Computed values

melt-quenched amorphous indium-gallium-zinc-oxygen (14.3 at.% In, 14.3 at.% Ga, 14.3 at.% Zn and 57.1 at.% O), niobium dopant on an indium site, averaged over sites, E_F = E_VBM, chemical potentials from bcc Nb and tetragonal In by r2SCAN (remark: the same calculation in HSE06 failed its lab check; a learned potential made the glass) -> formation energy in charge state +2 -6.21 eV
melt-quenched amorphous gallium-oxygen (40 at.% Ga and 60 at.% O), lithium interstitial, site-averaged value, E_F = E_v, μ(Li) = E(bcc Li) per atom by r2SCAN (remark: the same calculation in HSE06 failed its lab check; a learned potential made the glass) -> formation energy in charge state +1 -3.89 eV
melt-quenched amorphous lanthanum-aluminum-oxygen (20 at.% La, 20 at.% Al and 60 at.% O), hydrogen dopant on an oxygen site, site-averaged, electron reservoir at the VBM and atomic reservoirs of H2 and O2 molecules by HSE06 (remark: this method failed its lab check; a learned potential made the glass; the carrier often lies away from the defect) -> formation energy in charge state 0 5.87 eV, formation energy in charge state -1 10.34 eV